BaLi$_2$Pt$_2$ (space group P$\bar{3}$m1, No. 164)
functional: DFT-PBE
formation energy: -0.39 eV atom⁻¹

InS (space group C2/m, No. 12)
functional: rev-vdW-DF2
formation energy: -0.56 eV atom⁻¹
expt.: InS (Pnnm): formation enthalpy -133.9 kJ/mol (298 K)

CoO$_4$V (space group Imma, No. 74), no spin
functional: r2SCAN+U
formation energy: -1.77 eV atom⁻¹

Li2MnH5 (space group Cmcm)
functional: DFT-PBE
formation energy: -0.21 eV atom⁻¹

K4Cr5O10 (space group R-3m)
functional: DFT (r2SCAN)
formation energy: -2.12 eV atom⁻¹

ordered CdSe$_{0.75}$S$_{0.25}$ (space group P$\bar{4}$3m, No. 215)
functional: DFT-PBE
formation energy: -0.62 eV atom⁻¹

Rb7Au3W2O8 (space group P-3m1)
functional: r2SCAN+rVV10
formation energy: -1.67 eV atom⁻¹

LuNiCd5 (space group Cmcm)
functional: DFT (r2SCAN)
formation energy: -0.17 eV atom⁻¹

OH3Br (space group R3m)
functional: DFT-PBE
formation energy: -0.79 eV atom⁻¹

CaPb$_2$PtSr$_4$ (space group Fmmm, No. 69)
functional: DFT (r2SCAN)
formation energy: -0.72 eV atom⁻¹

AuLaSb$_2$ (space group P4/nmm, No. 129)
functional: r2SCAN+rVV10
formation energy: -0.87 eV atom⁻¹

SrPtAs (space group P63/mmc)
functional: DFT (r2SCAN)
formation energy: -1.15 eV atom⁻¹

Sr2H2(BH4)Br (space group R3m)
functional: DFT (r2SCAN)
formation energy: -0.78 eV atom⁻¹

F$_2$O$_3$V$_2$ (space group Cmmm, No. 65)
functional: r2SCAN+rVV10
formation energy: -2.86 eV atom⁻¹

Na$_2$O$_3$PbSn (space group R3, No. 146)
functional: DFT (r2SCAN)
formation energy: -1.43 eV atom⁻¹

ScNi4Ga8 (space group I4/mmm)
functional: DFT-PBE
formation energy: -0.40 eV atom⁻¹

BLiTe$_2$ (space group I$\bar{4}$2d, No. 122)
functional: r2SCAN+rVV10
formation energy: -0.27 eV atom⁻¹

Sr3CdZn5O9 (space group Cc)
functional: DFT (r2SCAN)
formation energy: -2.02 eV atom⁻¹

MgMnO$_6$Si$_2$ (space group C2, No. 5)
functional: r2SCAN+U
formation energy: -2.92 eV atom⁻¹

BaIn$_2$Pt$_2$ (space group I4/mmm, No. 139)
functional: DFT (r2SCAN)
formation energy: -0.79 eV atom⁻¹

I$_3$K (space group C2/m, No. 12)
functional: rev-vdW-DF2
formation energy: -0.74 eV atom⁻¹
expt.: I3K (phase not stated): formation enthalpy -76.6 kcal/mol (298 K)

Sr3MgGe2O8 (space group P-3m1)
functional: DFT (r2SCAN)
formation energy: -2.69 eV atom⁻¹

F$_5$H$_4$Na$_9$ (space group P2/m, No. 10)
functional: HSE06+D3
formation energy: -1.76 eV atom⁻¹

ordered Cs$_{1.5}$Rb$_{0.5}$O (space group Pm, No. 6)
functional: DFT (r2SCAN)
formation energy: -1.05 eV atom⁻¹

rock-salt PbSe
functional: rSCAN
formation energy: -0.67 eV atom⁻¹
expt.: formation enthalpy -102.9 kJ/mol (298 K)

Cd2ZnTe3 (space group Cmc21)
functional: r2SCAN+rVV10
formation energy: -0.52 eV atom⁻¹

MnO$_7$Sr$_5$ (space group P4/mmm, No. 123)
functional: DFT (r2SCAN)
formation energy: -2.86 eV atom⁻¹

TiP2S7 (space group Fdd2)
functional: DFT (r2SCAN)
formation energy: -0.63 eV atom⁻¹

K$_2$MgS$_5$Sc$_2$ (space group R3m, No. 160)
functional: r2SCAN+rVV10
formation energy: -1.95 eV atom⁻¹

Cu3Au-type Ir$_3$Ta
functional: DFT (r2SCAN)
formation energy: -0.75 eV atom⁻¹

Li$_2$MnSeTe (space group P4$_2$mc, No. 105)
functional: DFT (r2SCAN)
formation energy: -1.02 eV atom⁻¹

WMoIrCu (space group Pmm2)
functional: DFT-PBEsol
formation energy: -0.03 eV atom⁻¹